Simulation summary

crystal & space group & method & net magnetic moment per f.u. [μB] \\
\hline
Mo₃InSeS₂ & Pm & r2SCAN+rVV10 & 0.00 \\